* Hf3SnO8 (P-43m): PET-OMat-S+D3(BJ) (machine-learned potential) conventional cell volume 132.6 Å³, number of formula units Z 1
* orthorhombic Ti3Se (#63): SevenNet-0 (machine-learned potential) (remark: doubtful: it relaxed to a cell whose proportions differ from the given one's by over 8%) conventional cell volume (16 atoms) 269.2 Å³
* trigonal TiNb2CN2 (#156): PBEsol conventional cell volume 61.84 Å³, number of atoms in the cell 6, volume per atom 10.31 Å³
* tetragonal BaCu2AsP (#107): PET-OMAD-S (machine-learned potential) conventional cell volume (10 atoms) 190.8 Å³
* orthorhombic HfGe2SiO8 (#47): SevenNet-0 (machine-learned potential) conventional cell volume 121.3 Å³, number of formula units Z 1
* monoclinic Li3Mn2Ga3O8 (#6): r2SCAN+U conventional cell volume (Z = 1) 180.5 Å³, volume per atom 11.28 Å³
* monoclinic ordered Sc1.5In0.5BN3 (#5): r2SCAN conventional cell volume (24 atoms) 302.5 Å³
* trigonal Ti2CoNi2Si4 (#164): LDA conventional cell volume 120.2 Å³, number of atoms in the cell 9
* trigonal Al2B (#164): r2SCAN+rVV10 conventional cell volume (Z = 1) 42.13 Å³, volume per atom 14.04 Å³
* ThSnO2F2 (P4mm): optB86b-vdW conventional cell volume (6 atoms) 100.9 Å³
* VIr3 (Pm-3m): HSE06 conventional cell volume (4 atoms) 54.45 Å³
* cubic Rb2CsIrO6 (#225): MS0 conventional cell volume (40 atoms) 825.6 Å³